Calculated properties

CaCl6Ti (space group R-3m)
functional: GGA-PBEsol
formation energy: -1.89 eV/atom

LaCr3 (space group R-3m)
functional: r2SCAN meta-GGA
magnetization M: 0.00 μB per atom